Ca3Mn3N5 (space group P-1) by r2SCAN => electron effective mass me* at 12° from a 2.7 mₑ, electron effective mass me* at 12° to [11̄1] 3.2 mₑ, electron effective mass me* at 13° to [111] 5.7 mₑ
Pd(AsF₆)₂ (space group P1̄) by r²SCAN+rVV10 => elastic modulus c44 15.1 GPa, elastic modulus c55 8.5 GPa, elastic modulus c66 8.7 GPa, elastic modulus c14 -3.9 GPa, elastic modulus c15 2.5 GPa, elastic modulus c16 -8.6 GPa
antimony thiophosphate (space group P2₁/m) by r²SCAN+rVV10 => closest P–S contact distance 2.02 Å, closest Sb–S contact distance 2.46 Å
Gd₃BiO₄Cl₄ (space group Amm2) by r2SCAN => VBM offset between the two spin channels 0.09 eV, conduction band edge splitting ΔEc between spin channels 0.24 eV
Sr₂In₃N₂ (space group I4/mmm) by r2SCAN => calculated bandgap energy 0.00 eV
Mo₂N (001)/LaSe (100) by r²SCAN+rVV10 => interface separation energy 1.86 J m⁻², d_min (film–substrate) 2.58 Å, Φ(film) − Φ(substrate) 1.30 eV
PdAsO₄·H₂O (space group C2/c) by r2SCAN => density of states effective mass for electrons 8.3 mₑ, electron effective density of states (Nc) at 300 K 6e+20 cm⁻³, E(next same-spin CB) − E(lowest CB) 0.00 eV, hole effective mass mh* 4.2 mₑ, effective hole mass for density of states calculations 7.5 mₑ, valence band effective density of states Nv at 300 K 5.2e+20 cm⁻³
copper aluminium ditelluride (space group Pmn2₁) by TASK => calculated bandgap energy 0.88 eV; vs experimental value: CuAlTe2 (I-42d): band gap 2.06 eV
wurtzite-derived Mg₂SbN₃ (space group Cmc2₁) by r2SCAN => elastic modulus c11 221 GPa, elastic modulus c12 91.0 GPa, elastic modulus c13 82.4 GPa, elastic modulus c22 212 GPa, elastic modulus c23 77.3 GPa, elastic modulus c33 196 GPa
LiTlNpCl5 (space group C2/c) by r²SCAN+rVV10 => atomic volume 29.5 Å3/atom
SrMg₂CoGa (space group P4/mmm) by r²SCAN + spin-orbit coupling => cobalt orbital moment m_orb for S ∥ c 0.047 Bohr magnetons
Nb3C2P (space group P63/mmc) by r2SCAN => E_f -0.76 eV per atom
C₁₅H₁₀ClN₃O₅ (space group P1̄) by r²SCAN+rVV10 shifted to the HSE06 gap => long-wavelength refractive index 1.91, high-frequency dielectric constant ε∞ 3.64, optical constant n at 589 nm 2.08, long-wavelength birefringence 0.634, refractive-index anisotropy at 589 nm 0.793, optical absorption edge at 1 μm⁻¹ (direct transitions only) 2.12 eV
NiSi (001)/SrSe (100) by r²SCAN+rVV10 (remark: this method failed a lab check: work of separation) => interface separation energy 0.83 J m⁻²
CoHfF₆ (space group R3̄), absolute temperature 300 K by r²SCAN+U => lattice thermal conductivity (kL) 3.3 W/(m·K), κ_lat without phonon-isotope scattering 3.3 W/(m·K), lattice thermal conductivity at a grain size of 100 nm 2.8 W/(m·K), lattice contribution to the thermal diffusivity 1.4 mm²/s, volumetric specific heat at constant volume 2.37 MJ/(m³ K), anharmonic phonon linewidth as a percentage of phonon frequency (weighted by heat capacity) 4.1
KCu₃Se₂ (space group C2/m) by HSE06 + spin-orbit coupling => ratio of electrical conductivity to relaxation time at 600 K without doping 0.00033 ×10¹⁸ per Ω m s, ratio of electrical conductivity to relaxation time at 900 K without doping 0.015 ×10¹⁸ per Ω m s